Simulation summary

compound	space group	method	absorption of a small sphere in water (400 to 700 nm) [μm²/μm³]	absorption of a small sphere in water (700 to 1350 nm) [μm²/μm³]
Pd₂CoS₄	Imma	r2SCAN	16	4.8
TaV2P	Cmcm	r2SCAN	12	4.5
Ba7Sb3O2	I4/mmm	r²SCAN+rVV10	9.9	4.8
AlZr₅Sb₂	I4/mcm	r2SCAN	17	6.1
Ni₄MgCe	F4̄3m	r2SCAN	15	3.6
MoWV	C2/m	r2SCAN	11	4.0
PtRh₄	Immm	r2SCAN	6.8	1.4
Al₇Ga₂Mo₂	C2/m	r2SCAN	8.5	3.8
Pd₂Mg₃Sc₃	P6̄2m	r2SCAN	26	4.7
Zn₃RhCa₂	P6₃/mmc	r2SCAN	20	5.0
SnSbTe₃	P2₁/m	r²SCAN+rVV10	7.5	2.7
Pt₇ScLa₂P₃	I4̄m2	r2SCAN	14	4.3
Ta₂ScSr₃O₉	P3̄m1	r2SCAN	2.4	27
ZnBa₂Si	P2₁/m	r2SCAN	18	6.0
MnV₂	Cmcm	r2SCAN	9.2	3.6
Ti6AlAs2	P-62m	r2SCAN	15	3.9
Ga₄Sm₉	I4/m	r2SCAN	15	4.7
Zn₃CuPt₄La₂	P4̄m2	r2SCAN	18	5.1
α-ThSi2-type calcium disilicide	-	r2SCAN	22	5.0
gamma-molybdenum monocarbide	P6̄m2	r2SCAN	5.5	3.2
BeMo₄B₃	Pmm2	r2SCAN	14	4.9
AuAgPd₄	Cmmm	r2SCAN	19	4.1
Ti3TaC2	R-3m	r2SCAN	16	5.7
SnTe₂Se	Cmcm	r²SCAN+rVV10	10	4.9
Sc₆As₂P₃Te	C2/m	r2SCAN	12	4.6
SnCaS₂F	P4/nmm	r²SCAN+rVV10	9.6	23
PtYSi₃	P2/m	r2SCAN	13	6.0
La2Pd2SiP	P-6m2	r2SCAN	18	7.5
Ru₄Ta₃Mg	Pmmm	r2SCAN	7.5	3.9
Zn₂Ti	Fd3̄m	r2SCAN	19	5.0
Sr3Pd3Zn	Cmcm	r2SCAN	31	8.0
ZnNi₄Zr	F4̄3m	r2SCAN	16	3.7